Computed values

r2SCAN gives BaPt (space group P63/mmc) a G of 19.0 GPa, an E of 51.0 GPa, a Poisson coefficient of 0.34, a volumetric mass density of 9.05 g cm⁻³, a bulk modulus under hydrostatic loading of 53.8 GPa and a universal elastic anisotropy (AU) of 0.46.